sillenite Bi<sub>12</sub>O<sub>20</sub>Zn was studied in r2SCAN+rVV10, where its volume equals 15.2 Å³ per atom. GaIO<sub>6</sub>Pb in P312, trigonal was studied in MACE-MPA-0 (machine-learned potential), where its shear modulus (Hill average) equals 40.71 GPa, its Young's modulus (Hill average) equals 104.9 GPa, its elastic constant C11 equals 180.3 GPa, its elastic constant C12 equals 85.70 GPa, its elastic constant C13 equals 40.88 GPa and its elastic constant C33 equals 99.11 GPa. Within DFT-r2SCAN, GdO<sub>4</sub>V in P4/nbm, tetragonal (uniaxial ε_[110] = -3%, ε<sub>⊥</sub> = 0) is found to have a lowest optical phonon at the zone centre (negative if imaginary) of 108.0 cm⁻¹. Within r2SCAN with HSE06 band edges, a B-on-Be antisite in B<sub>2</sub>BeNa<sub>2</sub>O<sub>5</sub> in C2/c, monoclinic is found to have a zero phonon line (hole capture at charge 0) of 5.18 eV, a relaxation energy (hole capture at charge 0) of 2.43 eV, a mean phonon energy (hole capture at charge 0) of 98 meV, a lower bound on the Huang Rhys factor (hole capture at charge 0) of 24.7, a classical barrier to nonradiative capture (hole capture at charge 0) of 0.78 eV and an emission peak if radiative (hole capture at charge 0) of 2.75 eV. KCu4AsS4 in P21 was studied in DFT-HSE06, where its theoretical least direct gap equals 2.29 eV and its theoretical band gap with spin-orbit coupling equals 2.22 eV. Within r2SCAN+rVV10, Sn–In–O glass (21.1 at.% Sn, 14.7 at.% In and 64.2 at.% O) (remark: a learned potential made the glass) is found to have a density of 6.654 g/cm³, a Young's modulus of 119.835 GPa, a mean coordination of the cations of 5.818, a mean bond length of 2.106 Å and a formation energy of -1.765 eV/atom. Within r2SCAN+rVV10 shifted to the HSE06 gap, AlBa<sub>2</sub>Te<sub>5</sub>Ti in Cmc2<sub>1</sub>, orthorhombic is found to have a theoretical onset above band gap of 0.02 eV, an onset of direct absorption at 10 per μm of 2.51 eV, a direct absorption at 589 nm of 2.8 per μm and an efficiency of an ideal solar cell 0.5 μm thick by direct absorption of 25.7 %. HO<sub>2</sub>PY<sub>2</sub> in Cmcm, orthorhombic was studied in r2SCAN+D4 with the gap of HSE06, with independent particles, where its film's extinction coefficient k at 193 nm equals 1.08 and its film's refractive index n at 193 nm equals 2.35. YbMgAu in Pnma was studied in DFT-r2SCAN, where its field gradient Vzz (Mg) equals -0.68 ×10²¹ V/m², its field gradient's asymmetry (Mg) equals 0.08, its quadrupole coupling size (Mg) equals 3.28 MHz and its highest NQR line (Mg) equals 0.984 MHz. Br<sub>5</sub>PSr<sub>4</sub> in C2/m, monoclinic was studied in r2SCAN+rVV10, where its rms displacement at 298 K (Br, a) equals 0.172 Å, its rms displacement at 298 K (Br, b) equals 0.143 Å and its rms displacement at 298 K (Br, c) equals 0.161 Å. K2ZrW3O12 in R-3m was studied in r2SCAN + spin-orbit coupling, where its valence spin splitting equals 0.00 meV, its valence spin splitting coefficient α equals 0.00 eV Å, its conduction spin splitting equals 0.00 meV and its conduction spin splitting coefficient α equals 0.00 eV Å. A neutral vacancy on the Sn sublattice (site 1 of 3) in In<sub>2</sub>S<sub>7</sub>Sn<sub>3</sub> in P2<sub>1</sub>/m, monoclinic (supercell size: 48 atoms) was studied in DFT-r2SCAN, where its mean outward shift of the defect site's first shell of neighbours equals 0.079 Å and its largest shift of a host atom equals 0.982 Å. SSiTe in P2<sub>1</sub>/c, monoclinic was studied in DFT-r2SCAN, where its bulk modulus equals 9 GPa. Within DFT-r2SCAN, Mg2NbRh3 in P-3m1 is found to have a unscreened plasma energy of free electrons of 2.51 eV, a least unscreened plasma energy over polarisations of 2.44 eV, a lowest plasmon of 13.98 eV, a sunlight absorbed by an opaque piece of 43 %, a daylight through a 10 nm film of 20 % and a width of hyperbolic range of 0.00 eV. AlAuTe<sub>2</sub> in P4<sub>2</sub>/m, tetragonal was studied in r2SCAN+rVV10, where its energy above hull equals 64 meV/atom, its cohesive energy equals 3.43 eV/atom, its density equals 5.99 g/cm³ and its formation energy with spin-orbit coupling equals -0.261 eV/atom. Within r2SCAN+U+rVV10, MnSn2F6 in C2/c is found to have a formation energy of -2.51 eV per atom. Within DFT-r2SCAN, Ni<sub>9</sub>PtV<sub>2</sub> in P4/mmm, tetragonal is found to have a states at Fermi level with spin-orbit coupling of 0.51 per eV per atom and a cohesive energy with spin-orbit coupling of 4.78 eV/atom. Within DFT-r2SCAN, PdPt<sub>3</sub>Sn<sub>4</sub>Sr<sub>2</sub> in P-4m2, tetragonal is found to have a permittivity at 633 nm (ε1) of -10 and a permittivity at 633 nm (ε2) of 12. Within DFT-r2SCAN, ZrO<sub>2</sub> with a V<sub>3</sub>Hf overlayer (remark: a learned potential made the glass) is found to have a work function of the parted electrode of 3.78 eV and a unrelaxed work of separation of 4.23 J/m². InAl5N4As2 in R3 was studied in HSE12, where its theoretical smallest direct gap equals 2.675 eV. Within DFT-r2SCAN, a randomly mixed alloy of LaY<sub>0.25</sub>In<sub>0.75</sub>O<sub>3</sub> in Pnma, orthorhombic is found to have a volume of 14.4 Å³ per atom. Mobile electrons in BaO<sub>6</sub>V<sub>2</sub> in P-31m, trigonal was studied in HSE06 + spin-orbit coupling, where its Seebeck coefficient at 300 K (doping 1e+18 per cm³) equals -687 μV/K, its Seebeck coefficient at 300 K (doping 1e+19 per cm³) equals -488 μV/K, its Seebeck coefficient at 300 K (doping 1e+20 per cm³) equals -290 μV/K and its Seebeck coefficient at 300 K (doping 1e+21 per cm³) equals -97 μV/K. CGeMn<sub>2</sub>Sc in Cmcm, orthorhombic was studied in DFT-r2SCAN, where its bulk modulus equals 107 GPa. C12H14O2S in P21 was studied in r2SCAN+rVV10, where its hole mass (at 2° from a) equals 4.5 m_e and its hole mass (along b) equals 11 m_e.